Calculated properties

[DFT (r2SCAN)] V2RuIr (space group Immm): unit cell volume = 217.1 Å³, number of atoms in the cell = 16
[PET-MAD-S 1.6 (machine-learned potential)] titanium dioxide (space group P42/nmc, tetragonal): unit cell volume = 59.40 Å³, number of atoms in the cell = 6
[hybrid DFT (HSE06)] CsMn4AsSe3 (space group Amm2, orthorhombic): unit cell volume = 577.1 Å³, number of formula units Z = 2
[hybrid DFT (HSE06)] sulvanite Cu3VS4: unit cell volume = 162.6 Å³, number of formula units Z = 1
[hybrid DFT (HSE06)] Hf3ZrBi2P2 (space group P3m1, trigonal): unit cell volume (8 atoms) = 170.2 Å³, volume per atom = 21.27 Å³
[r2SCAN+rVV10] Be4BP (space group I41/amd, tetragonal): unit cell volume (Z = 4) = 229.9 Å³
[MACE-MPA-0+D3(BJ) (machine-learned potential)] Ga2Al2GeO8 (space group C2/m, monoclinic): unit cell volume = 270.3 Å³, number of formula units Z = 2
[r2SCAN+U+rVV10] Tl3V2Br9 (space group P63/mmc, hexagonal): unit cell volume = 826.6 Å³, number of formula units Z = 2, volume per atom = 29.52 Å³
[hybrid DFT (HSE06)] La3AcAl4O12 (space group I4/mmm): unit cell volume (Z = 2) = 437.2 Å³, volume per atom = 10.93 Å³
[DFT (r2SCAN)] Ni6RhZn3Ga2 (space group P1, triclinic): unit cell volume = 141.5 Å³, number of formula units Z = 1, volume per atom = 11.79 Å³
[hybrid DFT (HSE06)] lithium aluminum molybdate (space group P-1, triclinic): unit cell volume (24 atoms) = 303.1 Å³
[LAK] YbAu2 (space group P6/mmm, hexagonal): unit cell volume (3 atoms) = 68.62 Å³, volume per atom = 22.87 Å³
[DFT-PBEsol] CsCl-type uranium arsenide: unit cell volume (Z = 1) = 41.00 Å³, volume per atom = 20.50 Å³
[DFT-PBEsol] NbCr3C4 (space group Pm-3m, cubic): unit cell volume (Z = 1) = 73.19 Å³
[r2SCAN+D3] Sb2OCl8 (space group P-1, triclinic): unit cell volume (Z = 2) = 601.5 Å³
[AM05] κ-carbide Fe3AlC: unit cell volume (5 atoms) = 50.40 Å³
[HSE06+D3] molybdenum diselenide (space group P63/mmc, hexagonal): unit cell volume (Z = 2) = 113.0 Å³, volume per atom = 18.83 Å³
[SCAN] monoclinic hafnium oxide (space group P21/c, monoclinic): unit cell volume = 136.7 Å³, number of formula units Z = 4
[DFT (r2SCAN)] SrYAl2Si2 (space group P63/mmc, hexagonal): unit cell volume = 270.2 Å³, number of atoms in the cell = 12
[HSE06+D3] NaSnN (space group P63mc, hexagonal): unit cell volume (6 atoms) = 98.46 Å³
[PET-OMat-S+D3(BJ) (machine-learned potential)] Cs2PbZnBr6 (space group I4/m, tetragonal): unit cell volume (Z = 2) = 696.0 Å³
[MACE-MPA-0 (machine-learned potential)] Ta2NbC2Si (space group I4mm, tetragonal): unit cell volume = 167.8 Å³, number of formula units Z = 2, volume per atom = 13.99 Å³
[PBE+D3(BJ)] Bi2SeTe2 (space group R3m, rhombohedral): unit cell volume (hexagonal axes) = 474.7 Å³, number of atoms in the cell = 15
[PET-OMat-S (machine-learned potential)] CaNiAgSi2 (space group I-4m2): unit cell volume (10 atoms) = 172.8 Å³, volume per atom = 17.28 Å³
[DFT (r2SCAN)] Sr2AuAsO6 (space group C2/m): unit cell volume = 264.9 Å³, number of formula units Z = 2
[SevenNet-0 (machine-learned potential)] Pb2HgSnS4 (space group Pmm2, orthorhombic): unit cell volume (8 atoms) = 201.5 Å³
[DFT-PBEsol] Zr2B2C (space group P63/mmc, hexagonal): unit cell volume (Z = 2) = 111.5 Å³
[PET-OMat-S (machine-learned potential)] MgPd3Co2 (space group P-3m1, trigonal): unit cell volume (6 atoms) = 85.32 Å³
[vdW-DF-cx] LiNbCu4 (space group F-43m, cubic): unit cell volume = 313.9 Å³, number of atoms in the cell = 24, volume per atom = 13.08 Å³
[DFT (r2SCAN)] CdZn8 (space group I4/mmm, tetragonal): unit cell volume = 273.9 Å³, number of formula units Z = 2
[DFT-PBE] La2Cr3Au9 (space group P-4m2, tetragonal): unit cell volume (Z = 1) = 277.1 Å³
[DFT (r2SCAN)] U2Ge3Si3 (space group Pmmm): unit cell volume = 140.8 Å³, number of formula units Z = 1